Task: estimate the r2SCAN shifted to the HSE06 gap result for K3LiPd2O6 [C2/m].
Answer: photon energy hν at the 1 per micron onset of direct absorption 3.09 eV, calculated absorption onset energy minus bandgap 0.12 eV, photon energy hν at the 10 per micron onset of direct absorption 3.23 eV, α at 589 nm (direct transitions only) 0.00 per μm and maximum theoretical PV efficiency for a 0.5-micrometer-thick absorber (direct absorption only) 3.3 %

Q: What does r2SCAN+rVV10 shifted to the HSE06 gap give for C₁₃H₁₀ClFO₃S₂ [P1̄]?
A: The photon energy hν at the 1 per micron onset of direct absorption is 3.47 eV, the calculated absorption onset energy minus bandgap is 0.10 eV, the photon energy hν at the 10 per micron onset of direct absorption is 3.65 eV, the α at 589 nm (direct transitions only) is 0.00 per μm and the maximum theoretical PV efficiency for a 0.5-micrometer-thick absorber (direct absorption only) is 1.3 %.

Task: estimate the r2SCAN shifted to the HSE06 gap result for GaLaO₈P₂ [P3̄].
Answer: photon energy hν at the 1 per micron onset of direct absorption 7.46 eV, calculated absorption onset energy minus bandgap 0.19 eV, photon energy hν at the 10 per micron onset of direct absorption 7.59 eV, α at 589 nm (direct transitions only) 0.00 per μm and maximum theoretical PV efficiency for a 0.5-micrometer-thick absorber (direct absorption only) 0.0 %

Q: What does r2SCAN shifted to the HSE06 gap give for F₄Fr₂Pb [I4/mmm]?
A: The photon energy hν at the 1 per micron onset of direct absorption is 4.56 eV, the calculated absorption onset energy minus bandgap is 0.10 eV, the photon energy hν at the 10 per micron onset of direct absorption is 4.94 eV, the α at 589 nm (direct transitions only) is 0.00 per μm and the maximum theoretical PV efficiency for a 0.5-micrometer-thick absorber (direct absorption only) is 0.0 %.

Q: What does r2SCAN+rVV10 shifted to the HSE06 gap give for RbAgLaBr5 [C2/c]?
A: The photon energy hν at the 1 per micron onset of direct absorption is 4.45 eV, the calculated absorption onset energy minus bandgap is 0.06 eV, the photon energy hν at the 10 per micron onset of direct absorption is 4.68 eV, the α at 589 nm (direct transitions only) is 0.00 per μm and the maximum theoretical PV efficiency for a 0.5-micrometer-thick absorber (direct absorption only) is 0.0 %.

Q: What does r2SCAN shifted to the HSE06 gap give for AtCa₂LiO₆ [R3̄]?
A: The photon energy hν at the 1 per micron onset of direct absorption is 3.46 eV, the calculated absorption onset energy minus bandgap is 0.35 eV, the photon energy hν at the 10 per micron onset of direct absorption is 3.73 eV, the α at 589 nm (direct transitions only) is 0.00 per μm and the maximum theoretical PV efficiency for a 0.5-micrometer-thick absorber (direct absorption only) is 1.5 %.

Q: What does r2SCAN+U shifted to the HSE06 gap give for Br₆KNa₂U [R3]?
A: The photon energy hν at the 1 per micron onset of direct absorption is 3.21 eV, the calculated absorption onset energy minus bandgap is 0.02 eV, the photon energy hν at the 10 per micron onset of direct absorption is 3.46 eV, the α at 589 nm (direct transitions only) is 0.00 per μm and the maximum theoretical PV efficiency for a 0.5-micrometer-thick absorber (direct absorption only) is 2.0 %.

Q: What does r2SCAN+U shifted to the HSE06 gap give for AlFeO₆Y₂ [P2₁/c]?
A: The photon energy hν at the 1 per micron onset of direct absorption is 3.96 eV, the calculated absorption onset energy minus bandgap is 0.13 eV, the photon energy hν at the 10 per micron onset of direct absorption is 4.13 eV, the α at 589 nm (direct transitions only) is 0.00 per μm and the maximum theoretical PV efficiency for a 0.5-micrometer-thick absorber (direct absorption only) is 0.1 %.

Q: What does r2SCAN shifted to the HSE06 gap give for AcGd₃O₁₆V₄ [C222]?
A: The photon energy hν at the 1 per micron onset of direct absorption is 4.79 eV, the calculated absorption onset energy minus bandgap is 0.25 eV, the photon energy hν at the 10 per micron onset of direct absorption is 5.19 eV, the α at 589 nm (direct transitions only) is 0.00 per μm and the maximum theoretical PV efficiency for a 0.5-micrometer-thick absorber (direct absorption only) is 0.0 %.

Task: estimate the r2SCAN+rVV10 shifted to the HSE06 gap result for Fr2P2S6 [Immm].
Answer: photon energy hν at the 1 per micron onset of direct absorption 3.20 eV, calculated absorption onset energy minus bandgap 0.22 eV, photon energy hν at the 10 per micron onset of direct absorption 3.65 eV, α at 589 nm (direct transitions only) 0.00 per μm and maximum theoretical PV efficiency for a 0.5-micrometer-thick absorber (direct absorption only) 2.8 %

Q: What does r2SCAN shifted to the HSE06 gap give for PbZnTi2O6 [C2/c]?
A: The photon energy hν at the 1 per micron onset of direct absorption is 4.09 eV, the calculated absorption onset energy minus bandgap is 0.13 eV, the photon energy hν at the 10 per micron onset of direct absorption is 4.44 eV, the α at 589 nm (direct transitions only) is 0.00 per μm and the maximum theoretical PV efficiency for a 0.5-micrometer-thick absorber (direct absorption only) is 0.0 %.

Q: What does r2SCAN+rVV10 shifted to the HSE06 gap give for AgCl₆NaPb₂ [R3]?
A: The photon energy hν at the 1 per micron onset of direct absorption is 4.71 eV, the calculated absorption onset energy minus bandgap is 0.04 eV, the photon energy hν at the 10 per micron onset of direct absorption is 4.77 eV, the α at 589 nm (direct transitions only) is 0.00 per μm and the maximum theoretical PV efficiency for a 0.5-micrometer-thick absorber (direct absorption only) is 0.0 %.

Q: What does r2SCAN shifted to the HSE06 gap give for Ba2GeO4 [P21/c]?
A: The photon energy hν at the 1 per micron onset of direct absorption is 5.57 eV, the calculated absorption onset energy minus bandgap is 0.40 eV, the photon energy hν at the 10 per micron onset of direct absorption is 6.31 eV, the α at 589 nm (direct transitions only) is 0.00 per μm and the maximum theoretical PV efficiency for a 0.5-micrometer-thick absorber (direct absorption only) is 0.0 %.

Task: estimate the r2SCAN shifted to the HSE06 gap result for H₅NiRb₃ [P4/mbm].
Answer: photon energy hν at the 1 per micron onset of direct absorption 3.74 eV, calculated absorption onset energy minus bandgap 0.06 eV, photon energy hν at the 10 per micron onset of direct absorption 3.80 eV, α at 589 nm (direct transitions only) 0.00 per μm and maximum theoretical PV efficiency for a 0.5-micrometer-thick absorber (direct absorption only) 0.4 %

Q: What does r2SCAN shifted to the HSE06 gap give for Li2BeTiO4 [I-4]?
A: The photon energy hν at the 1 per micron onset of direct absorption is 6.88 eV, the calculated absorption onset energy minus bandgap is 0.08 eV, the photon energy hν at the 10 per micron onset of direct absorption is 6.92 eV, the α at 589 nm (direct transitions only) is 0.00 per μm and the maximum theoretical PV efficiency for a 0.5-micrometer-thick absorber (direct absorption only) is 0.0 %.

Task: estimate the r2SCAN shifted to the HSE06 gap result for F₁₅YZr₃ [C2/c].
Answer: photon energy hν at the 1 per micron onset of direct absorption 8.25 eV, calculated absorption onset energy minus bandgap 0.12 eV, photon energy hν at the 10 per micron onset of direct absorption 8.60 eV, α at 589 nm (direct transitions only) 0.00 per μm and maximum theoretical PV efficiency for a 0.5-micrometer-thick absorber (direct absorption only) 0.0 %

Task: estimate the r2SCAN+U shifted to the HSE06 gap result for MgMn2(PO4)2F2 [P1].
Answer: photon energy hν at the 1 per micron onset of direct absorption 3.26 eV, calculated absorption onset energy minus bandgap 0.19 eV, photon energy hν at the 10 per micron onset of direct absorption 3.78 eV, α at 589 nm (direct transitions only) 0.00 per μm and maximum theoretical PV efficiency for a 0.5-micrometer-thick absorber (direct absorption only) 2.6 %

Q: What does r2SCAN+rVV10 shifted to the HSE06 gap give for AgGaI₄O₁₂ [P1̄]?
A: The photon energy hν at the 1 per micron onset of direct absorption is 4.30 eV, the calculated absorption onset energy minus bandgap is 0.04 eV, the photon energy hν at the 10 per micron onset of direct absorption is 4.72 eV, the α at 589 nm (direct transitions only) is 0.00 per μm and the maximum theoretical PV efficiency for a 0.5-micrometer-thick absorber (direct absorption only) is 0.0 %.

Task: estimate the r2SCAN+U shifted to the HSE06 gap result for CsCrV2O7 [P2/c].
Answer: photon energy hν at the 1 per micron onset of direct absorption 3.39 eV, calculated absorption onset energy minus bandgap 0.26 eV, photon energy hν at the 10 per micron onset of direct absorption 3.50 eV, α at 589 nm (direct transitions only) 0.00 per μm and maximum theoretical PV efficiency for a 0.5-micrometer-thick absorber (direct absorption only) 1.7 %

Q: What does r2SCAN+U shifted to the HSE06 gap give for CaCoO₈S₂ [C2/m]?
A: The photon energy hν at the 1 per micron onset of direct absorption is 5.50 eV, the calculated absorption onset energy minus bandgap is 0.47 eV, the α at 589 nm (direct transitions only) is 0.00 per μm and the maximum theoretical PV efficiency for a 0.5-micrometer-thick absorber (direct absorption only) is 0.0 %.

Q: What does r2SCAN shifted to the HSE06 gap give for BiF₁₁Pd₂ [I4/mcm]?
A: The photon energy hν at the 1 per micron onset of direct absorption is 3.08 eV, the calculated absorption onset energy minus bandgap is 0.30 eV, the photon energy hν at the 10 per micron onset of direct absorption is 3.48 eV, the α at 589 nm (direct transitions only) is 0.00 per μm and the maximum theoretical PV efficiency for a 0.5-micrometer-thick absorber (direct absorption only) is 3.4 %.

Q: What does r2SCAN+rVV10 shifted to the HSE06 gap give for RbPuSn2F8 [P2/m]?
A: The photon energy hν at the 1 per micron onset of direct absorption is 5.12 eV, the calculated absorption onset energy minus bandgap is 1.50 eV, the photon energy hν at the 10 per micron onset of direct absorption is 6.25 eV, the α at 589 nm (direct transitions only) is 0.00 per μm and the maximum theoretical PV efficiency for a 0.5-micrometer-thick absorber (direct absorption only) is 0.0 %.

Task: estimate the r2SCAN shifted to the HSE06 gap result for barium metasilicate [P1̄].
Answer: photon energy hν at the 1 per micron onset of direct absorption 6.64 eV, calculated absorption onset energy minus bandgap 0.70 eV, photon energy hν at the 10 per micron onset of direct absorption 7.55 eV, α at 589 nm (direct transitions only) 0.00 per μm and maximum theoretical PV efficiency for a 0.5-micrometer-thick absorber (direct absorption only) 0.0 %

Q: What does r2SCAN+rVV10 shifted to the HSE06 gap give for C₈H₁₀O₄ [P2₁/c]?
A: The photon energy hν at the 1 per micron onset of direct absorption is 2.87 eV, the calculated absorption onset energy minus bandgap is 0.00 eV, the photon energy hν at the 10 per micron onset of direct absorption is 2.91 eV, the α at 589 nm (direct transitions only) is 0.00 per μm and the maximum theoretical PV efficiency for a 0.5-micrometer-thick absorber (direct absorption only) is 6.1 %.